Computed values

A barium-site vacancy (VBa) in BaB2Se6 (Cmce, No. 64) (at the defect's most favorable μ limit) was studied in r2SCAN with HSE06 band edges (remark: further charges may be stable), where its defect formation energy at the valence band maximum (q = +1) equals 2.03 eV, its defect formation energy at the valence band maximum (q = 0) equals 1.86 eV and its defect formation energy at the valence band maximum (q = -2) equals 3.08 eV. Magnesium on the indium site (MgIn) in AgCd2InSe4 (I-42m, No. 121) (at the defect's most favorable μ limit) was studied in r2SCAN+rVV10 with HSE06 band edges, where its defect formation energy at the valence band maximum (q = +1) equals 1.79 eV, its defect formation energy at the valence band maximum (q = 0) equals 1.12 eV and its defect formation energy at the valence band maximum (q = -1) equals 1.19 eV. An arsenic-site vacancy (VAs) in ordered InAs0.25P0.75 (P-43m, No. 215) (at the defect's most favorable μ limit) was studied in r2SCAN+rVV10 with HSE06 band edges (remark: further charges may be stable), where its defect formation energy at the valence band maximum (q = +1) equals 1.50 eV, its defect formation energy at the valence band maximum (q = 0) equals 2.31 eV, its defect formation energy at the valence band maximum (q = -1) equals 3.05 eV and its defect formation energy at the valence band maximum (q = -2) equals 4.73 eV. Within r2SCAN+rVV10 with HSE06 band edges, gallium on the germanium site (GaGe) in GeS2 (P4_2/nmc, No. 137) (at the defect's most favorable μ limit) (remark: further charges may be stable) is found to have a defect formation energy at the valence band maximum (q = +1) of 0.79 eV, a defect formation energy at the valence band maximum (q = 0) of 0.62 eV and a defect formation energy at the valence band maximum (q = -1) of 1.41 eV. O on N's site in GaAlN2 (I-42d) (in the growth that favours it most) was studied in r2SCAN with HSE06 band edges (remark: further charges may be stable), where its defect formation energy at the valence band maximum (q = +1) equals -1.84 eV and its defect formation energy at the valence band maximum (q = -1) equals 6.60 eV. Within r2SCAN with HSE06 band edges, hydrogen at an interstitial site (H_i) in K4Na2Si6O15 (C2/c, No. 15) (at the defect's most favorable μ limit) is found to have a defect formation energy at the valence band maximum (q = +1) of -2.37 eV, a defect formation energy at the valence band maximum (q = 0) of 2.96 eV and a defect formation energy at the valence band maximum (q = -1) of 6.36 eV. Within r2SCAN+rVV10 with HSE06 band edges, F on S's site in Ge4Se3S (P-1) (in the growth that favours it most) is found to have a defect formation energy at the valence band maximum (q = +1) of 0.59 eV, a defect formation energy at the valence band maximum (q = 0) of 1.83 eV and a defect formation energy at the valence band maximum (q = -1) of 2.54 eV. Within r2SCAN with HSE06 band edges, copper at an interstitial site (Cu_i) in PtS (P4_2/m, No. 84) (at the defect's most favorable μ limit) is found to have a defect formation energy at the valence band maximum (q = +1) of 0.56 eV and a defect formation energy at the valence band maximum (q = 0) of 1.77 eV. Within r2SCAN with HSE06 band edges, lanthanum on the calcium site (LaCa) in CaY2ZrO6 (R3, No. 146) (at the defect's most favorable μ limit) is found to have a defect formation energy at the valence band maximum (q = +1) of -4.12 eV, a defect formation energy at the valence band maximum (q = 0) of 1.25 eV, a defect formation energy at the valence band maximum (q = -2) of 13.28 eV and a defect formation energy at the valence band maximum (q = -3) of 19.30 eV. Within r2SCAN+rVV10 with HSE06 band edges, an iodine self-interstitial (I_i) in FeOCl-type TiNI (equilibrated with the crystal's decomposition phases) is found to have a defect formation energy at the valence band maximum (q = +1) of 1.79 eV and a defect formation energy at the valence band maximum (q = 0) of 2.33 eV. A nitrogen-site vacancy (VN) in gamma-Ge3N4 (Fd-3m, No. 227) (equilibrated with the crystal's decomposition phases) was studied in r2SCAN with HSE06 band edges, where its defect formation energy at the valence band maximum (q = +3) equals -1.57 eV, its defect formation energy at the valence band maximum (q = +2) equals -0.84 eV, its defect formation energy at the valence band maximum (q = +1) equals 0.08 eV, its defect formation energy at the valence band maximum (q = 0) equals 2.85 eV and its defect formation energy at the valence band maximum (q = -1) equals 5.86 eV. Within r2SCAN+rVV10 with HSE06 band edges, a selenium self-interstitial (Se_i) in wurtzite CdSe (at the defect's most favorable μ limit) is found to have a defect formation energy at the valence band maximum (q = +2) of 1.01 eV, a defect formation energy at the valence band maximum (q = +1) of 1.00 eV, a defect formation energy at the valence band maximum (q = 0) of 1.45 eV, a defect formation energy at the valence band maximum (q = -1) of 3.83 eV and a defect formation energy at the valence band maximum (q = -2) of 5.27 eV. Li on Sc's site in LiScO2 (I41/amd) (in the growth that favours it most) was studied in r2SCAN with HSE06 band edges, where its defect formation energy at the valence band maximum (q = +2) equals 1.55 eV, its defect formation energy at the valence band maximum (q = +1) equals 2.30 eV, its defect formation energy at the valence band maximum (q = -1) equals 3.67 eV and its defect formation energy at the valence band maximum (q = -2) equals 5.00 eV. Antisite zinc on the magnesium sublattice (ZnMg) in ordered Mg0.5Zn0.5Se (R3m, No. 160) (at the defect's most favorable μ limit) was studied in r2SCAN+rVV10 with HSE06 band edges, where its defect formation energy at the valence band maximum (q = 0) equals -0.06 eV. Interstitial H in zinc-blende GaSb (F-43m) (in the growth that favours it most) was studied in r2SCAN+rVV10 with HSE06 band edges, where its defect formation energy at the valence band maximum (q = +1) equals 1.70 eV, its defect formation energy at the valence band maximum (q = 0) equals 2.36 eV and its defect formation energy at the valence band maximum (q = -1) equals 2.44 eV. Potassium on the barium site (KBa) in Ba2GaNbO6 (Fm-3m, No. 225) (at the defect's most favorable μ limit) was studied in r2SCAN with HSE06 band edges, where its defect formation energy at the valence band maximum (q = +1) equals 1.86 eV, its defect formation energy at the valence band maximum (q = 0) equals 1.91 eV and its defect formation energy at the valence band maximum (q = -1) equals 2.42 eV. Within r2SCAN with HSE06 band edges, iron at an interstitial site (Fe_i) in GaN (at the defect's most favorable μ limit) is found to have a defect formation energy at the valence band maximum (q = +2) of 1.74 eV, a defect formation energy at the valence band maximum (q = +1) of 3.49 eV and a defect formation energy at the valence band maximum (q = 0) of 6.44 eV. Phosphorus on the silicon site (PSi) in ZnBeSi2N4 (I-4, No. 82) (Wyckoff site 2b, x = 0, y = 0, z = 0.5, growth conditions minimizing the defect formation energy) was studied in r2SCAN with HSE06 band edges, where its defect formation energy at the valence band maximum (q = +1) equals -2.42 eV and its defect formation energy at the valence band maximum (q = 0) equals 2.29 eV. O vacancy in CuNbO3 (P21/c) (site 4e at 0.25 0.62 0.01, in the growth that favours it most) was studied in r2SCAN with HSE06 band edges (remark: further charges may be stable), where its defect formation energy at the valence band maximum (q = +1) equals 2.00 eV and its defect formation energy at the valence band maximum (q = 0) equals 3.09 eV. Zinc on the indium site (ZnIn) in c-In2O3 (24d site (0.28, 0, 0.25), growth conditions most favorable to the defect) was studied in r2SCAN with HSE06 band edges, where its defect formation energy at the valence band maximum (q = +2) equals 0.53 eV, its defect formation energy at the valence band maximum (q = +1) equals 1.07 eV, its defect formation energy at the valence band maximum (q = 0) equals 1.92 eV and its defect formation energy at the valence band maximum (q = -1) equals 3.20 eV. Within r2SCAN+rVV10 with HSE06 band edges, an indium-site vacancy (VIn) in BiInSe3 (R3m, No. 160) (at the defect's most favorable μ limit) (remark: further charges may be stable) is found to have a defect formation energy at the valence band maximum (q = +1) of 0.91 eV, a defect formation energy at the valence band maximum (q = 0) of 2.09 eV, a defect formation energy at the valence band maximum (q = -1) of 2.71 eV and a defect formation energy at the valence band maximum (q = -3) of 3.27 eV. Within r2SCAN with HSE06 band edges, magnesium on the copper site (MgCu) in sulvanite-type Cu3TaS4 (P-43m, No. 215) (at the defect's most favorable μ limit) is found to have a defect formation energy at the valence band maximum (q = +1) of 0.22 eV and a defect formation energy at the valence band maximum (q = -1) of 5.61 eV. Within r2SCAN with HSE06 band edges, nitrogen on the sulfur site (NS) in ordered ZnSe0.875S0.125 (F-43m, No. 216) (at the defect's most favorable μ limit) is found to have a defect formation energy at the valence band maximum (q = +1) of 3.22 eV, a defect formation energy at the valence band maximum (q = 0) of 2.75 eV and a defect formation energy at the valence band maximum (q = -1) of 2.87 eV. Antisite lead on the selenium sublattice (PbSe) in rocksalt PbSe (at the defect's most favorable μ limit) was studied in r2SCAN+rVV10 with HSE06 band edges, where its defect formation energy at the valence band maximum (q = +4) equals 0.78 eV, its defect formation energy at the valence band maximum (q = +3) equals 1.20 eV, its defect formation energy at the valence band maximum (q = +1) equals 1.40 eV, its defect formation energy at the valence band maximum (q = 0) equals 1.73 eV, its defect formation energy at the valence band maximum (q = -1) equals 2.22 eV and its defect formation energy at the valence band maximum (q = -2) equals 2.71 eV.